Calculated properties

With rev-vdW-DF2, we obtain for Bi2Si3Se9 (P63/m) a conventional cell volume (Z = 2) of 857.8 Å³ and a volume per atom of 30.64 Å³. Calculations on Mg4As2Se (P4/mmm) with PET-OMat-S (machine-learned potential) yield a conventional cell volume (7 atoms) of 162.9 Å³. Calculations on rock-salt SnTe (Fm-3m) with DFT (r2SCAN) yield a conventional cell volume (8 atoms) of 259.2 Å³. With DFT (r2SCAN), we obtain for Al3NiRu2 (P4/mmm) a conventional cell volume of 76.92 Å³ and a number of formula units Z of 1. With DFT (PBEsol), we obtain for NbTaCdO6 (Cm) a conventional cell volume (Z = 2) of 239.4 Å³. Calculations on ThMn12-type TiBe12 with DFT (PBE) yield a conventional cell volume (26 atoms) of 225.1 Å³. Calculations on α-AlCe3 with revTPSS yield a conventional cell volume of 197.9 Å³ and a number of atoms in the cell of 8. Calculations on Zn4CuCa2Ge3 (P-4m2) with DFT-LDA yield a conventional cell volume of 171.5 Å³ and a number of formula units Z of 1. With PBEsol+U, we obtain for B2 ScAg (Pm-3m) a conventional cell volume of 38.77 Å³ and a number of atoms in the cell of 2. With DFT (r2SCAN), we obtain for YFe3 (R-3m) a conventional cell volume (hexagonal axes) of 568.4 Å³ and a number of formula units Z of 9. With SevenNet-0 (machine-learned potential), we obtain for BaCoSnS4 (I-4) a conventional cell volume of 365.8 Å³ and a number of atoms in the cell of 14. Calculations on AlMn3Ti3Si2 (P-62m) with DFT (r2SCAN) yield a conventional cell volume of 132.0 Å³ and a number of formula units Z of 1. With DFT (r2SCAN), we obtain for Fe3MgO5 (Cmcm) (remark: not the ground state) a conventional cell volume (36 atoms) of 354.0 Å³. With DFT (PBEsol), we obtain for ThCu2H2 (P6/mmm) a conventional cell volume of 59.36 Å³ and a number of atoms in the cell of 5. With DFT (r2SCAN), we obtain for Ni2CaSi2 (I4/mmm) a conventional cell volume of 151.4 Å³ and a number of formula units Z of 2. With DFT (r2SCAN), we obtain for ZnSiN2 (R3m) a conventional cell volume (hexagonal axes, 12 atoms) of 125.8 Å³. Calculations on CrRb2F6 (Fm-3m) with r2SCAN+U yield a conventional cell volume of 612.0 Å³ and a number of formula units Z of 4. Calculations on ScWN3 (P21/m) with PET-MAD-S 1.6 (machine-learned potential) yield a conventional cell volume of 140.1 Å³, a number of atoms in the cell of 10 and a volume per atom of 14.01 Å³. With r2SCAN+rVV10, we obtain for NiTiTe4 (P3m1) a conventional cell volume of 153.9 Å³ and a number of formula units Z of 1. With SCAN, we obtain for Pt2RuNb (P4/mmm) a conventional cell volume (4 atoms) of 59.23 Å³. With DFT (PBE), we obtain for AgPt (P-6m2) a conventional cell volume of 32.93 Å³ and a number of formula units Z of 1. With DFT (r2SCAN), we obtain for Sc3CAs (Cmcm) a conventional cell volume (Z = 4) of 346.5 Å³. Calculations on Mg4CaBaSb4 (P2/m) with DFT (PBEsol) yield a conventional cell volume (10 atoms) of 297.3 Å³. Calculations on α-AlNaO2 with DFT (PBEsol) yield a conventional cell volume (hexagonal axes) of 113.9 Å³, a number of formula units Z of 3 and a volume per atom of 9.495 Å³. Calculations on In2Pd3Sc2 (R-3m) with HSE12s yield a conventional cell volume (hexagonal axes, Z = 3) of 403.4 Å³. Calculations on Zr6ScHfSb4P4 (Cm) with DFT (PBEsol) yield a conventional cell volume of 657.7 Å³, a number of atoms in the cell of 32 and a volume per atom of 20.55 Å³. Calculations on Ni2GaAl2 (P-3m1) with DFT (r2SCAN) yield a conventional cell volume (10 atoms) of 134.8 Å³. Calculations on B4N2AsP (P1) with r2SCAN+D3(BJ) yield a conventional cell volume of 80.76 Å³, a number of atoms in the cell of 8 and a volume per atom of 10.09 Å³. With SevenNet-l3i5 (machine-learned potential), we obtain for SiGe (Pmm2) a conventional cell volume of 263.6 Å³ and a number of formula units Z of 6. Calculations on SnMg2F6 (P-62m) with DFT (PBEsol) yield a conventional cell volume of 121.9 Å³ and a number of atoms in the cell of 9. Calculations on ordered PbS0.4Se0.6 (R-3m) with PET-OMat-S (machine-learned potential) yield a conventional cell volume (hexagonal axes) of 864.2 Å³ and a number of atoms in the cell of 30. With WC, we obtain for HfTiCN (P4/mmm) a conventional cell volume of 43.31 Å³ and a number of atoms in the cell of 4.